Simulation summary

Formula & Symmetry & Theory & Remark & Result \\
\hline
Li2SrO2 & P-3m1 & GGA-PBEsol & - & G_H 53.43 GPa; Hill Young's modulus E_H 132.3 GPa; elastic modulus C11 138.3 GPa; elastic modulus C12 43.22 GPa; elastic modulus C13 54.79 GPa; elastic modulus C33 184.1 GPa \\
Zn₂Cd₂S₃Se & P4/mmm, No. 123 & MACE-MPA-0 (machine-learned potential) & - & G_H 33.28 GPa; Hill Young's modulus E_H 87.04 GPa; elastic modulus C11 118.5 GPa; elastic modulus C12 58.21 GPa; elastic modulus C13 53.21 GPa; elastic modulus C33 112.9 GPa \\
BaVMnP₂ & F222, No. 22 & MACE-MPA-0 (machine-learned potential) & not the ground state & G_H 37.11 GPa; Hill Young's modulus E_H 93.90 GPa; highest Γ-point phonon frequency of the simulation cell 320.7 cm-1; total-energy difference E − E(ordered I4̄m2) 2.010 meV atom⁻¹; Poisson's ratio (Voigt–Reuss–Hill average) 0.265; longitudinal sound velocity v_l (polycrystalline) 4.782 km s⁻¹ \\
LiGeP & P6₃mc, No. 186 & PET-MAD-S 1.6 (machine-learned potential) & - & G_H 27.49 GPa; Hill Young's modulus E_H 68.90 GPa; elastic modulus C11 122.3 GPa; elastic modulus C12 25.85 GPa; elastic modulus C13 30.07 GPa; elastic modulus C33 45.68 GPa \\
InBP2 & Pmc21 & GGA-PBEsol & - & G_H 41.31 GPa; Hill Young's modulus E_H 108.9 GPa; Poisson's ratio (Voigt–Reuss–Hill average) 0.319; longitudinal sound velocity v_l (polycrystalline) 5.895 km s⁻¹; transverse sound velocity v_t of the polycrystalline aggregate 3.042 km s⁻¹; Debye temperature from elastic constants 391.0 K \\
HfZr₃C & Pm3̄m, No. 221 & MACE-MPA-0 (machine-learned potential) & - & G_H 51.75 GPa; Hill Young's modulus E_H 135.4 GPa; elastic modulus C11 167.0 GPa; elastic modulus C12 92.78 GPa; elastic modulus C44 64.69 GPa; Poisson's ratio (Voigt–Reuss–Hill average) 0.308 \\
LaCuSTe & R3̄m, No. 166 & PET-OMat-S (machine-learned potential) & - & G_H 12.51 GPa; Hill Young's modulus E_H 34.96 GPa; elastic modulus C11 86.24 GPa; elastic modulus C12 51.32 GPa; elastic modulus C13 38.84 GPa; elastic modulus C33 81.20 GPa \\
Cd₃InTa₂Pd₁₈ & I4mm, No. 107 & PET-OMAD-S (machine-learned potential) & - & G_H 64.34 GPa; Hill Young's modulus E_H 171.3 GPa; elastic modulus C11 283.7 GPa; elastic modulus C12 89.73 GPa; elastic modulus C13 139.7 GPa; elastic modulus C33 216.7 GPa \\
W₂TaB₂ & P4/mbm, No. 127 & SevenNet-0 (machine-learned potential) & - & G_H 71.67 GPa; Hill Young's modulus E_H 199.0 GPa; elastic modulus C11 365.9 GPa; elastic modulus C12 256.1 GPa; elastic modulus C13 263.1 GPa; elastic modulus C33 385.9 GPa \\
HfTaNbC₃ & P4mm, No. 99 & PET-OMat-S (machine-learned potential) & - & G_H 174.2 GPa; Hill Young's modulus E_H 431.2 GPa; elastic modulus C11 501.0 GPa; elastic modulus C12 200.9 GPa; elastic modulus C13 119.4 GPa; elastic modulus C33 585.1 GPa \\
Cd₆HgTe₇ & R3m, No. 160 & GGA-PBEsol & - & G_H 14.14 GPa; Hill Young's modulus E_H 38.09 GPa; elastic modulus C11 64.33 GPa; elastic modulus C12 32.02 GPa; elastic modulus C13 28.13 GPa \\
Ba₂HfFeO₆ & Fm3̄m, No. 225 & GGA-PBEsol & doubtful & G_H 109.0 GPa; Hill Young's modulus E_H 271.6 GPa; elastic modulus C11 326.6 GPa; elastic modulus C12 103.8 GPa; elastic modulus C44 107.4 GPa; Poisson's ratio (Voigt–Reuss–Hill average) 0.246 \\
La6Sb2AsTe3 & C2/m & PET-MAD-S 1.6 (machine-learned potential) & - & G_H 28.62 GPa; Hill Young's modulus E_H 73.26 GPa; highest Γ-point phonon frequency of the simulation cell 144.1 cm-1; mixing energy relative to La₂AsTe and La₂SbTe in the P4/mmm structure -4.948 meV atom⁻¹; Poisson's ratio (Voigt–Reuss–Hill average) 0.280; longitudinal sound velocity v_l (polycrystalline) 3.850 km s⁻¹ \\
Cs₂KIrH₆ & Fm3̄m, No. 225 & PET-MAD-S 1.6 (machine-learned potential) & - & G_H 13.89 GPa; Hill Young's modulus E_H 34.74 GPa; elastic modulus C11 40.80 GPa; elastic modulus C12 14.44 GPa; elastic modulus C44 14.38 GPa; Poisson's ratio (Voigt–Reuss–Hill average) 0.251 \\
Hf₂Zr₄RuSn₂ & Amm2, No. 38 & MACE-MPA-0 (machine-learned potential) & doubtful: it relaxed to a cell whose proportions differ from the given one's by over 8% & G_H 45.90 GPa; Hill Young's modulus E_H 120.9 GPa; Poisson's ratio (Voigt–Reuss–Hill average) 0.317; longitudinal sound velocity v_l (polycrystalline) 4.328 km s⁻¹; transverse sound velocity v_t of the polycrystalline aggregate 2.242 km s⁻¹; Debye temperature from elastic constants 269.0 K \\
HfZrTi2As2 & Cmcm & MACE-MPA-0 (machine-learned potential) & - & G_H 79.22 GPa; Hill Young's modulus E_H 204.2 GPa; highest Γ-point phonon frequency of the simulation cell 297.8 cm-1; total-energy difference E − E(ordered I4mm) -0.793 meV atom⁻¹; Poisson's ratio (Voigt–Reuss–Hill average) 0.289; longitudinal sound velocity v_l (polycrystalline) 5.689 km s⁻¹ \\